Simulation summary

orthorhombic Nb$_{2}$PS$_{10}$ (P2$_{1}$2$_{1}$2), self-trapped hole
functional: r2SCAN+rVV10
trapping energy: 0.07 eV
level above valence band: 0.25 eV
distortion energy: 0.18 eV

rhombohedral Sn$_{2}$O$_{3}$ (R$\bar{3}$), self-trapped electron
functional: r2SCAN+rVV10
trapping energy: 0.11 eV
level below conduction band: 0.91 eV
distortion energy: 0.80 eV

monoclinic SnYF$_{7}$ (P2$_{1}$/c), self-trapped electron
functional: r2SCAN
trapping energy: 1.49 eV
level below conduction band: 3.63 eV
distortion energy: 2.14 eV
hopping barrier: 0.79 eV

triclinic Ga$_{3}$InO$_{6}$ (P$\bar{1}$), self-trapped electron
functional: r2SCAN
remark: no self-trapped carrier was found
trapping energy: 0.00 eV

Sr2Al2O5 (Ima2), self-trapped electron
functional: r2SCAN
remark: the carrier may be free
trapping energy: 0.60 eV
level below conduction band: 2.29 eV
distortion energy: 1.69 eV

MgSb2O4 (P42/mbc), self-trapped electron
functional: r2SCAN
remark: no self-trapped carrier was found
trapping energy: 0.00 eV

alpha-Ti$_{4}$Bi$_{2}$O$_{11}$, self-trapped hole
functional: r2SCAN
trapping energy: 0.21 eV
level above valence band: 0.83 eV
distortion energy: 0.62 eV

orthorhombic BaGe$_{2}$O$_{5}$ (Cmce), self-trapped electron
functional: r2SCAN
remark: no self-trapped carrier was found
trapping energy: 0.00 eV

tetragonal BeMgS$_{2}$ (I$\bar{4}$2d), self-trapped electron
functional: r2SCAN
remark: no self-trapped carrier was found
trapping energy: 0.00 eV

Lu6Ge4O17 (P2/c), self-trapped electron
functional: r2SCAN
trapping energy: 0.51 eV
level below conduction band: 2.86 eV
distortion energy: 2.35 eV

ZrOTe (P4/nmm), self-trapped electron
functional: r2SCAN+rVV10
remark: no self-trapped carrier was found
trapping energy: 0.00 eV

Ca3(PO4)2 (R-3m), self-trapped electron
functional: r2SCAN
trapping energy: 0.55 eV
level below conduction band: 1.74 eV
distortion energy: 1.19 eV
hopping barrier: 0.12 eV

thortveitite-type Sc2Ge2O7 (C2/m), self-trapped hole
functional: r2SCAN
remark: The perfect crystal gains by a distortion that a defect or a carrier set off in another calculation, so it is probably unstable at 0 K, and these numbers are for the undistorted form
trapping energy: 1.42 eV
level above valence band: 3.13 eV
distortion energy: 1.63 eV
hopping barrier: 0.72 eV